Simulation summary

Task: estimate the DD-RSH-CAM result for a vacancy on the As sublattice in Ti2Rh2SbAs (Pm) (Wyckoff 1b, (x, y, z) = (0.62, 0.5, 0.37)) (remark: further charges may be stable).
Answer: trap level Et − Ev (-2/-3) 1.13 eV and trap depth Ec − Et (-2/-3) 0.23 eV

Q: What does HSE06 give for interstitial O in SrAl2O4 (P63) (remark: further charges may be stable)?
A: The trap level Et − Ev (0/-1) is 2.68 eV, the trap depth Ec − Et (0/-1) is 3.15 eV, the trap level Et − Ev (-1/-2) is 2.89 eV and the trap depth Ec − Et (-1/-2) is 2.94 eV.

Task: estimate the HSE06 result for N on Se's site in γ-InSe (R3m) (site 3a at 0 0 0.28).
Answer: trap level Et − Ev (0/-1) 0.33 eV and trap depth Ec − Et (0/-1) 0.82 eV

Q: What does HSE06 give for La on the Hg site in Hg2ZnTe3 (Cc) (Wyck. 4a, frac. coords. 0 0.08 0)?
A: The trap level Et − Ev (+1/0) is 0.66 eV and the trap depth Ec − Et (+1/0) is 0.00 eV.

Q: What does r2SCAN with HSE06 band edges give for a vacancy on the Ge sublattice in cubic spinel germanium nitride (Wyckoff 16d, x = 0.5, y = 0.5, z = 0.5)?
A: The trap level Et − Ev (+4/+3) is 0.40 eV, the trap depth Ec − Et (+4/+3) is 3.04 eV, the trap level Et − Ev (+3/+2) is 0.89 eV, the trap depth Ec − Et (+3/+2) is 2.55 eV, the trap level Et − Ev (+2/+1) is 1.03 eV and the trap depth Ec − Et (+2/+1) is 2.41 eV.

Q: What does HSE06 give for an interstitial H atom in Ca3(PO4)2 (tricalcium phosphate) (R-3m)?
A: The trap level Et − Ev (+1/-1) is 4.71 eV and the trap depth Ec − Et (+1/-1) is 2.77 eV.

Q: What does HSE06 give for interstitial O in Sr3ZnPdO6 (R-3c)?
A: The trap level Et − Ev (+1/0) is 0.62 eV, the trap depth Ec − Et (+1/0) is 3.20 eV, the trap level Et − Ev (0/-2) is 2.72 eV and the trap depth Ec − Et (0/-2) is 1.11 eV.

Task: estimate the r2SCAN result for an interstitial Na atom in a-Ta28.57O71.43 (mean of the individual site values) (remark: the same calculation in HSE06 failed its lab check; a learned potential made the glass).
Answer: trap level Et − Ev (+1/0) 3.64 eV

Task: estimate the r2SCAN+rVV10 with HSE06 band edges result for a vacancy on the H sublattice in C21H14BrClN2 (P-1) (2i position, fractional coordinates 0.3, 0.9, 0.09) (remark: further charges may be stable).
Answer: trap level Et − Ev (+1/0) 0.56 eV, trap depth Ec − Et (+1/0) 3.45 eV, trap level Et − Ev (0/-1) 3.21 eV and trap depth Ec − Et (0/-1) 0.80 eV

Q: What does HSE06 give for As on the Ge site in Sc2GeTe4 (C2/m)?
A: The trap level Et − Ev (+1/-1) is 0.62 eV and the trap depth Ec − Et (+1/-1) is 0.18 eV.

Task: estimate the r2SCAN+rVV10 with HSE06 band edges result for interstitial Cl in 2H-WS2 (P63/mmc).
Answer: trap level Et − Ev (+1/-1) 0.40 eV and trap depth Ec − Et (+1/-1) 1.17 eV

Task: estimate the HSE06 result for a vacancy on the Ga sublattice in BiGaTeO6 (P312) (remark: further charges may be stable).
Answer: trap level Et − Ev (+1/0) 0.30 eV, trap depth Ec − Et (+1/0) 3.29 eV, trap level Et − Ev (0/-3) 0.66 eV and trap depth Ec − Et (0/-3) 2.93 eV